First-principles data

r2SCAN with HSE06 band edges gives a N dopant on an O site (N_{O}) in Bi6MgO8(SO4)2 [C2] (4c site (0.12, 0.68, 0.17)) a (+3/+2) CTL above the VBM of 0.39 eV and a (+3/+2) CTL below the CBM of 3.92 eV.
r2SCAN meta-GGA gives PaUSbN2 [I4mm] a N 2p contribution to N(EF) in states per eV per N atom of 0.007.
r2SCAN meta-GGA gives GdFe6Sn6 [Cmcm] a total magnetic moment per atom of 0.58 Bohr magnetons per atom.
HSE06 hybrid DFT gives Li2MnSnS4 [Pna21] an ion-clamped dielectric constant of 4.40, a refractive index (RI) of 2.10, an optical birefringence of 0.052, a normal-incidence reflectivity from ε∞ of 0.126 and a high-frequency polarizability α∞ of 22.4 Å³ per formula unit.
r2SCAN+rVV10 gives Fr5PaO5 [C2/m] an average atomic basin volume of francium from Bader analysis of 37.6 Å^3, an average atomic basin volume of protactinium from Bader analysis of 17.5 Å^3 and an average atomic basin volume of oxygen from Bader analysis of 16.9 Å^3.
r2SCAN meta-GGA predicts that crystalline Ir3Mo on amorphous HfSiO4 with 7 O/nm² between them (remark: a learned potential made the glass; this method failed its lab check) has an EWF of 5.810 eV.
r2SCAN meta-GGA predicts that K2Be2AmF8 [R-3m] has a conduction-band effective mass of 0.56 m_0.
r2SCAN+rVV10 predicts that GaS2 [P-1] (600 K) has a median heat-carrier speed in the most thermally conductive direction of 2.1 km s⁻¹ and a median phonon lifetime (heat-carrying modes, κ_max direction) of 4.4 ps.